DFT results

Crystal; Space group; Method; Result
In3NAs2; P3m1; GGA-PBEsol; unit cell volume (6 atoms) 141.7 Å³
Zr3BN5; P4/ncc; r2SCAN meta-GGA; "unit-cell volume 364.3 Å³; number of formula units Z 4"
CoCuAl; I4mm; MACE-MPA-0 (machine-learned potential); "unit cell volume 70.91 Å³; number of atoms in the cell 6"
melilite-type Pb2ZnSi2O7; -; r2SCAN meta-GGA; volume of the unit cell (Z = 2) 341.0 Å³
BaSrTiSnO6; F-43m; r2SCAN meta-GGA; "unit cell volume 523.6 Å³; number of formula units Z 4; volume per atom 13.09 Å³"
Au3BiSe4; I-42m; BEEF-vdW; unit cell volume (16 atoms) 471.9 Å³
W2Co; Cmmm; PET-OMat-S (machine-learned potential); "unit cell volume 171.4 Å³; number of atoms in the cell 12; volume per atom 14.29 Å³"
Ca2Cu3O5; Immm; CHGNet 0.3.0 (machine-learned potential); "conventional cell volume (Z = 2) 231.0 Å³; volume per atom 11.55 Å³"
GaBAsSb; R3m; MACE-MPA-0 (machine-learned potential); "unit cell volume (hexagonal axes, 12 atoms) 243.1 Å³; volume per atom 20.26 Å³"
C4Cl3CoO4Pb; R3; HSE06+D3; "unit cell volume (hexagonal axes) 834.0 Å³; number of formula units Z 3; volume per atom 21.38 Å³"
Pb3CdSSe3; Imm2; r²SCAN+rVV10; "conventional cell volume 430.0 Å³; number of formula units Z 2"
IrPtZnAl; P4mm; r2SCAN meta-GGA; "unit cell volume (Z = 1) 55.16 Å³; volume per atom 13.79 Å³"